Computed values

DFT-r2SCAN run on SnNbTi2 (Cmcm) finished: bulk modulus = 137 GPa
DFT-r2SCAN run on Al2Ni9Sb (P4/mmm) finished: states at the Fermi level = 0.48 per eV per atom
r2SCAN+rVV10 run on Ge–As–Se glass (41 at.% Ge, 25 at.% As and 34 at.% Se) (remark: a learned potential made the glass) finished: density = 4.86 g/cm³
DFT-r2SCAN run on Ba3Si5 (Cmcm) finished: electrons per atom (filled shells, Ba 5p) = 6.0, band centre from the Fermi level (filled shells, Ba 5p) = -13.92 eV, electrons per atom (filled shells, Si 3p) = 3.2, band centre from the Fermi level (filled shells, Si 3p) = -3.09 eV
r2SCAN+rVV10 run on CuC3NH4I (P-1) finished: electron effective mass = 4.30 m_e
PBEsol+U run on MnBaAs2O8 (100) surface (C2/m), slab thickness = 8.1 Å (remark: not the ground state) finished: largest spin moment on one atom = 2.725 μB
DFT-r2SCAN run on CuNiSb4 (P2_1/c) finished: unscreened plasma energy of free electrons = 4.47 eV, lowest plasmon = 16.35 eV, plasmonic quality −ε1/ε2 at 633 nm = 0.27, sunlight absorbed by an opaque piece = 32 %, daylight through a 10 nm film = 12 %, width of hyperbolic range = 0.00 eV
DFT-HSE06 run on Zn2SeS (Pca21) finished: computed band gap = 2.94 eV
DFT-HSE06 run on Zn4KP3 (R-3m), v_{K} finished: transition level above valence band (0/-1) = 0.01 eV, transition level below conduction band (0/-1) = 1.19 eV
DFT-r2SCAN run on YNi3Ge2 (C2/m) finished: states at the Fermi level = 0.50 per eV per atom
DFT-r2SCAN run on RhCdIO6 (P-31c) finished: hole mass (in the ab plane) = 3.9 m_e, hole mass (along c) = 6.3 m_e
DFT-r2SCAN run on L12 Pt3Mn finished: bulk modulus = 228 GPa